First-principles data

According to DFT-r2SCAN, the 99Ru Mössbauer resonance in monoclinic Rh2Ru3La8 (space group No. 12) has a ⟨δ⟩ relative to Ru metal of 0.23 mm/s.